DFT results

[r²SCAN+rVV10] Li4GeTeSe3 in Pmn21: net moment = 0.00 μB/formula unit
[r2SCAN] Hf₃Ru₄Sb in #166: total spin moment = 0.93 μB/formula unit
[r2SCAN] NaLi₃Pb₂ in #62: total magnetic moment = 0.00 μB per formula unit
[r²SCAN+rVV10] AgGe₂Sb₃ in #9: net moment = 0.00 μB/formula unit
[r2SCAN] MgAl2GeP4 in Pmn21: total magnetic moment = 0.00 μB per formula unit
[r2SCAN] AuCrGeS4 in P2/m: net magnetic moment = 0.00 μB per formula unit
[r²SCAN+rVV10] K₂NbRhP₂ in #72: total magnetization = 0.00 μB per formula unit
[r²SCAN+U] Cu₂Mn₃Ti(PO₄)₆ in #1: magnetic moment = 5.00 μB/formula unit
[r²SCAN+rVV10] GdPoCl in #129: magnetic moment = 0.00 μB per formula unit
[r2SCAN] Sc5Al in Cmmm: magnetic moment = 0.00 μB per formula unit
[r2SCAN] YNb₃O₆ in #189: total magnetic moment per formula unit = 0.00 μB
[r²SCAN+rVV10] KCoO₂ in #63: magnetic moment per formula unit = 0.00 μB
[r²SCAN+U] NaTlFe₂O₆ in #11: net magnetic moment = 8.0 μB/formula unit
[AM05] CoNiCu in #99 (remark: another spin order may be lower): net magnetisation per formula unit = 2.14 μB
[r2SCAN] NaBeMnSe₃ in #63: total magnetic moment = 0.00 μB per formula unit
[r²SCAN+rVV10] SrZr(BO3)2 in R-3: net moment = 0.00 μB/formula unit
[HSEsol] Ba2ZrSnO6 in Fm-3m: net magnetic moment = 0.00 μB per formula unit
[r2SCAN] Ba3RhO5 in Immm (remark: the magnetic order is undecided): magnetic moment = 1.00 μB/formula unit
[PBE0] GdSi in Pnma (remark: in its own antiferromagnetic order): total spin moment = 0.00 μB per formula unit
[PBE] ErFeSi in #129 (remark: 4f moments left out): magnetic moment = 0.00 μB/formula unit
[r²SCAN+rVV10] KMgSb in #129: net moment per formula unit = 0.00 μB
[r2SCAN] BaCaZn₂Ga₂O₇ in #7: magnetic moment = 0.00 μB/formula unit
[r2SCAN] chromium dinitride in #187: magnetic moment per formula unit = 0.00 μB
[HSE06] HgGa₄As₄S in #160: magnetic moment = 0.00 μB/formula unit
[r²SCAN+rVV10] Hg₂GeSe₄ in #82: total magnetic moment = 0.00 μB per formula unit
[PBEsol] SrPd₂H₂ in #119: magnetic moment = 0.00 μB/formula unit
[HSE06] CuAlCr₄S₈ in #216 (remark: other calculations of this phase find no net moment): magnetic moment = 12.00 μB per formula unit
[r2SCAN] BaFe3O4 in Cmmm (remark: doubtful; another spin order may be lower): net magnetisation per formula unit = 10.52 μB
[r²SCAN+rVV10] IrWO5 in P21/c: net magnetic moment = 0.00 μB per formula unit
[PBE] Nb2WVO8 in Pmmm (remark: another spin order may be lower): total magnetization = 2.57 μB per formula unit
[r2SCAN] Sc₂Mg₄Co in #139: total magnetic moment = 0.00 μB per formula unit
[r²SCAN+rVV10] K₃Pa₂PuSe₆ in #12: total magnetic moment = 0.00 μB/formula unit